Calculated properties

| Formula | Space group | Functional | Result |
|---|---|---|---|
| Tl3NpPu2Te6 | C2/m | r2SCAN+rVV10 | electron effective mass at 11° from [101̄] 9.0 m_e; me*[010] 12 m_e; electron effective mass at 6° from [101] 25 m_e |
| Mg2AlPaS6 | R3 | r²SCAN | ab-plane effective electron mass 3.9 m_e; electron m* (∥ c) 2.3 m_e |
| AcSc(PO₄)₂ | #164 | r²SCAN | ab-plane effective electron mass 0.95 m_e; electron m* (∥ c) 2.4 m_e |
| calcium zirconium vanadium oxide (CaZrV₂O₈) | #119 | r²SCAN | ab-plane effective electron mass 1.1 m_e; electron m* (∥ c) 0.87 m_e |
| GeS | Imm2 | r2SCAN+rVV10 | me*[010] 0.15 m_e; electron m* (∥ c) 0.38 m_e; electron effective mass along the a axis 1.2 m_e |
| Ba2PrSbO6 | R-3 | r²SCAN | ab-plane effective electron mass 0.51 m_e; electron m* (∥ c) 0.54 m_e |
| Dy2Si2O7 | P-1 | r²SCAN | effective mass of electrons along the ab-plane normal 0.53 m_e; conduction-band effective mass at 15° from the a axis 0.57 m_e; effective electron mass at 16° to the b* axis 0.60 m_e |
| Cd₂GeSiAs₄ | #82 | r2SCAN+rVV10 | ab-plane effective electron mass 0.066 m_e; electron m* (∥ c) 0.055 m_e |
| chromium tin oxide (CrSnO₄) | #12 | r2SCAN+U | electron effective mass at 31° from [101] 0.61 m_e; me*[010] 3.8 m_e; electron effective mass at 9° from [101̄] 5.8 m_e |
| cesium strontium tin selenide (Cs₄SrSn₃Se₉) | #146 | r2SCAN+rVV10 | ab-plane effective electron mass 0.48 m_e; electron m* (∥ c) 0.51 m_e |
| potassium thallium manganese oxide (K₄Tl₃MnO₈) | #12 | r²SCAN | conduction-band effective mass at 6° from the a axis 0.33 m_e; me*[010] 0.38 m_e; electron effective mass along a direction 6° from the reciprocal axis c* 0.51 m_e |
| calcium tin telluride (CaSnTe₂) | #123 | r2SCAN+rVV10 | ab-plane effective electron mass 0.15 m_e; electron m* (∥ c) 0.19 m_e |
| Ba₆Bi₂Te₃O₁₈ | #71 | r²SCAN | electron effective mass along the a axis 0.38 m_e; me*[010] 0.62 m_e; electron m* (∥ c) 0.77 m_e |
| Ba3ZrTi2O9 | P-3m1 | r²SCAN | ab-plane effective electron mass 0.78 m_e; electron m* (∥ c) 0.79 m_e |
| CH₈N₁₀ | #2 | r2SCAN+rVV10 | electron effective mass at 18° from [101̄] 5.4 m_e; conduction-band effective mass at 24° from the a axis 9.0 m_e; effective electron mass at 15° to the b* axis 26 m_e |
| defect chalcopyrite HgAl₂S₄ | - | r²SCAN | ab-plane effective electron mass 0.25 m_e; electron m* (∥ c) 0.43 m_e |
| uranium neptunium oxide (UNpO₅) | #15 | r²SCAN | electron m* (∥ c) 1.8 m_e; me*[010] 7.1 m_e |
| potassium thallium fluoride (KTl₂F₃) | #71 | r²SCAN | electron effective mass along the a axis 0.38 m_e; me*[010] 0.50 m_e; electron m* (∥ c) 1.1 m_e |
| rubidium zirconium chloride (RbZrCl₅) | #15 | r2SCAN+rVV10 | electron m* (∥ c) 0.79 m_e; effective mass of electrons normal to the (100) plane 2.8 m_e; me*[010] 5.7 m_e |
| strontium iron chromium oxide (SrFeCr₂O₈) | #12 | r2SCAN+U | me* (5° from a*) 2.2 m_e; me*[010] 5.0 m_e; me* at 5° from c 13 m_e |
| radium gadolinium silver sulfide (Ra₂GdAg₅S₆) | #12 | r²SCAN | me*[010] 0.47 m_e; me* (2° from a*) 0.65 m_e; me* at 2° from c 1.1 m_e |
| thallium protactinium vanadium oxide (TlPaVO₅) | #15 | r²SCAN | me* (9° from a*) 9.3 m_e; me*[010] 11 m_e; me* at 9° from c 18 m_e |
| GdScGe₂O₇ | #5 | r²SCAN | me* at 22° from c 0.42 m_e; electron effective mass perpendicular to that direction 0.53 m_e |
| barium lanthanum gallium oxide (BaLaGaO₄) | #11 | r²SCAN | me*[010] 0.53 m_e; me* at 5° from c 0.74 m_e; me* (5° from a*) 1.7 m_e |
| AcPSe | #107 | r2SCAN+rVV10 | ab-plane effective electron mass 0.42 m_e; electron m* (∥ c) 10 m_e |
| yttrium bismuth hydride (Y₂BiH₃) | #12 | r²SCAN | me* at 6° from c 0.33 m_e; me* (6° from a*) 0.55 m_e; me*[010] 0.77 m_e |
| rubidium neptunium oxide (Rb₂Np₂O₇) | #74 | r²SCAN | me*[010] 2.6 m_e; electron effective mass along the a axis 4.1 m_e; electron m* (∥ c) 5.2 m_e |
| Rb₂Ga₂O(PO₄)₂ | #2 | r²SCAN | me* at 4° from b 0.46 m_e; me* (16° from a*) 0.52 m_e; electron effective mass along a direction 7° from the reciprocal axis c* 0.61 m_e |
| AgVO₃·H₂O | #62 | r2SCAN+rVV10 | me*[010] 4.1 m_e; electron effective mass along the a axis 12 m_e |
| Lu(OH)₂Cl | #62 | r2SCAN+rVV10 | me*[010] 0.74 m_e; electron effective mass along the a axis 1.1 m_e; electron m* (∥ c) 1.5 m_e |
| Al₂Si₂O₅(OH)₄ | #9 | r2SCAN+rVV10 | electron effective mass at 32° from [101̄] 0.50 m_e; electron effective mass perpendicular to that direction 0.49 m_e |
| francium chromium telluride (FrCrTe₂) | #160 | r2SCAN+rVV10 | ab-plane effective electron mass 0.78 m_e; electron m* (∥ c) 42 m_e |